## Ti-Co-Al compound TiCoAl [P-62m]
r2SCAN results
energy above hull: 87 meV/atom
cohesive energy: 4.80 eV/atom
states at Fermi level: 0.61 per eV per atom
unenhanced Sommerfeld coefficient: 4.35 mJ/(mol K²)
density: 5.42 g/cm³

## BiRuS (bismuth ruthenium sulfide) [P21/c]
r2SCAN results
vibrational entropy (50 K): 8.1 J/(mol K)
vibrational entropy (100 K): 27.6 J/(mol K)
vibrational entropy (200 K): 63.6 J/(mol K)
vibrational entropy (298 K): 89.4 J/(mol K)
vibrational entropy (600 K): 139.2 J/(mol K)
vibrational entropy (1000 K): 176.7 J/(mol K)

## Sr2MgMoO6 (strontium magnesium molybdenum oxide) [I4/m]
r2SCAN results
vibrational entropy (50 K): 16 J/(mol K)
vibrational entropy (100 K): 59 J/(mol K)
vibrational entropy (200 K): 145 J/(mol K)
vibrational entropy (298 K): 216 J/(mol K)
vibrational entropy (600 K): 368 J/(mol K)
vibrational entropy (1000 K): 490 J/(mol K)

## Ta-Cr-Fe compound Ta2Cr3Fe [R-3m]
r2SCAN results
energy above hull: 78 meV/atom
cohesive energy: 5.13 eV/atom
states at Fermi level: 0.66 per eV per atom
unenhanced Sommerfeld coefficient: 9.30 mJ/(mol K²)
density: 11.67 g/cm³
formation energy with spin-orbit coupling: 0.040 eV/atom

## BaPdO2 (barium palladium oxide) [P4/mmm]
r2SCAN results
energy above hull: 66 meV/atom
cohesive energy: 4.71 eV/atom
states at Fermi level: 0.38 per eV per atom
unenhanced Sommerfeld coefficient: 3.60 mJ/(mol K²)
density: 7.20 g/cm³

## Mg-Ag-In compound MgAg2In [P63/mmc]
r2SCAN results
energy above hull: 15 meV/atom
cohesive energy: 2.61 eV/atom
states at Fermi level: 0.22 per eV per atom
unenhanced Sommerfeld coefficient: 2.04 mJ/(mol K²)
density: 7.49 g/cm³

## Gd-Au-Zn compound GdAuZn2 [Cmcm]
r2SCAN results
energy above hull: 9 meV/atom
cohesive energy: 3.16 eV/atom
states at Fermi level: 0.64 per eV per atom
unenhanced Sommerfeld coefficient: 6.00 mJ/(mol K²)
density: 10.57 g/cm³
formation energy with spin-orbit coupling: -0.581 eV/atom

## Yb8Si11 (ytterbium silicide) [Imm2]
r2SCAN results
energy above hull: 5 meV/atom
cohesive energy: 4.20 eV/atom
states at Fermi level: 0.78 per eV per atom
unenhanced Sommerfeld coefficient: 34.8 mJ/(mol K²)
density: 7.25 g/cm³
formation energy with spin-orbit coupling: -0.668 eV/atom